First-principles data

DFT-r2SCAN gives alpha-quartz germanium(IV) oxide a unit cell volume (9 atoms) of 122.3 Å³ and a volume per atom of 13.59 Å³.

DFT-r2SCAN predicts that cubic Mn₂CoAl (F4̄3m) has a unit cell volume of 206.1 Å³ and a number of atoms in the cell of 16.

DFT-r2SCAN predicts that rhombohedral Ba₂La₂ZnW₂O₁₂ (R3̄) has a unit cell volume (hexagonal axes) of 774.3 Å³ and a number of formula units Z of 3.

DFT-PBEsol gives tetragonal Zr₃FeRh₂ (P4/mmm) a unit cell volume of 99.88 Å³ and a number of atoms in the cell of 6.

DFT-PBEsol gives tetragonal V₅Se₄ (I4/m) a unit cell volume of 275.8 Å³ and a number of formula units Z of 2.

DFT-HSE06 predicts that trigonal Ni₃Ga₂Zn (P3̄m1) has a unit cell volume of 71.63 Å³, a number of atoms in the cell of 6 and a volume per atom of 11.94 Å³.

DFT-PBEsol gives orthorhombic AlCoPtNi (Pmmm) a unit cell volume (Z = 1) of 49.11 Å³.

HSE06+D3 predicts that tetragonal TlBi₇O₈Cl₈ (P4mm) has a unit cell volume of 431.8 Å³, a number of atoms in the cell of 24 and a volume per atom of 17.99 Å³.